{"compound": "AgPdGaO4(001) surface", "space_group": "Imma", "system": "top layer half a plane of Ag, then 2 O, from the bulk band edges", "method": "hybrid DFT (HSE06)", "surface electron affinity (EA) [eV]": 4.8}
{"compound": "CuC4N2H4Cl2", "system": "substitutional Zn impurity at the Cu site (Zn_Cu) in a sheet, 1/4 substitution", "method": "DFT (r2SCAN)", "electron affinity (EA) [eV]": 4.7}